Calculated properties

| formula | symmetry | method | result |
|---|---|---|---|
| Zr3Sc | Pm-3m | PET-OMAD-S (machine-learned potential) | volume of the conventional unit cell 88.94 Å³; number of atoms in the cell 4 |
| Pb₂Ni₃S₂ | R3̄m | LDA | unit cell volume (hexagonal axes) 347.2 Å³; number of formula units Z 3; volume per atom 16.53 Å³ |
| Ni₃Mo₅P₄ | Pm | r2SCAN | unit cell volume 153.1 Å³; number of atoms in the cell 12 |
| TlNpO2(CO3) | P63/mmc | r2SCAN | unit-cell volume (16 atoms) 244.0 Å³ |
| HfSc₂CO₂ | P6₃/mmc | r2SCAN | volume of the unit cell (Z = 2) 141.4 Å³ |
| In₂AuYb | Cmcm | r2SCAN | cell volume (16 atoms) 370.9 Å³; volume per atom 23.18 Å³ |
| Ni₃Co₃FeMn | Cccm | PBEsol | cell volume V (Z = 4) 338.7 Å³ |
| Na₆CTe | P6̄m2 | PET-MAD-S 1.6 (machine-learned potential) | conventional cell volume 200.0 Å³; number of formula units Z 1; volume per atom 25.00 Å³ |
| LaCoGeN | P4/nmm | r2SCAN | cell volume V (8 atoms) 126.9 Å³ |
| CsCo4Ge3 | P4/mmm | r²SCAN+rVV10 | cell volume 150.2 Å³; number of formula units Z 1; volume per atom 18.77 Å³ |
| Ba₂CdB₂O₆ | C2/m | r2SCAN | unit cell volume (Z = 2) 300.3 Å³ |
| Al₂B₂N₃P | Cm | PBE | cell volume 184.9 Å³; number of formula units Z 2 |